[PBEsol] Ga3AlSb4 (R3m): entropy at 298.15 K = 296.96 J/(mol K)
[PET-OMAD-S (machine-learned potential)] TiCuAl (P3m1, no. 156): entropy at 298.15 K = 92.61 J/(mol K)
[PET-OMAD-S (machine-learned potential)] Ti2Sn (P63/mmc): entropy at 298.15 K = 94.38 J/(mol K)
[PBEsol] TlLuS2 (R-3m, no. 166): entropy at 298.15 K = 160.96 J/(mol K)